Calculated properties

formula	symmetry	theory	result
Ga$_{2}$(BO$_{3}$)F$_{3}$	No. 150	DFT-r2SCAN	density ρ 4.97 g/cm3; formation energy with respect to competing phases -8 meV per atom; E$_{coh}$ per atom 5.17 eV atom⁻¹
La2Ir2In	Cmmm	DFT-r2SCAN	density ρ 10.37 g/cm3; E$_{coh}$ per atom 5.62 eV atom⁻¹; DOS at the Fermi level 0.78 per eV per atom
Li$_{2}$MoCl$_{6}$	No. 148	r2SCAN+U+rVV10	density ρ 2.78 g/cm3; formation energy with respect to competing phases -12 meV per atom
NiMn2WO6	R3	r2SCAN+U	density ρ 6.67 g/cm3